First-principles data

r2SCAN+rVV10 run on ScPSe3S (space group #2) finished: occupation n_3d per Sc atom = 1.6, normalized first moment of the occupied Sc 3d projected density of states about the VBM = -2.36 eV, occupation n_3p per P atom = 2.9, occupation n_4p per Se atom = 4.4, normalized first moment of the occupied Se 4p projected density of states about the VBM = -2.42 eV, occupation n_3p per S atom = 4.6
r2SCAN+rVV10 run on strontium antimonide (SrSb2) (space group #11) finished: B_0 = 37 GPa
HSE06 hybrid DFT run on ordered inverse spinel magnesium indium oxide (210) (space group #91), terminated by half a layer of Mg2O4, with MgIn3O4 beneath, from the bulk band edges finished: surface EA = 4.30 eV
r2SCAN+rVV10 run on LaOI/BiBrTe van der Waals heterostructure finished: E_b = 10.2 meV Å⁻², vdW gap width = 3.80 Å, interface dipole potential step = -0.0640 eV